DFT results

[MACE-MPA-0 (machine-learned potential)] Ga2InP2Sb (Cm, monoclinic): volume of the conventional unit cell = 611.2 Å³, number of atoms in the cell = 24, volume per atom = 25.47 Å³